Simulation summary

trigonal Y₃As₂Bi [No. 164], P3m1 order with 17% unlike pairs; DFT (LDA) (remark: doubtful: it includes the strain energy of another functional's geometry); E_rel (reference: P3̄m1 ordering, 33% unlike pairs): -0.758 meV atom⁻¹